We ran r2SCAN on Ca3Mg2Al9 (Immm) and found that its unscreened plasma energy of the conduction electrons is 4.04 eV, its lowest bare plasma energy over all polarisations is 3.57 eV, its lowest bulk plasmon energy is 13.16 eV, its localised surface plasmon Q factor (−ε$_{1}$/ε$_{2}$) for 633 nm light is 0.05, its solar absorptivity of the opaque material is 35 % and its T$_{vis}$ of a 10 nm film is 12 %.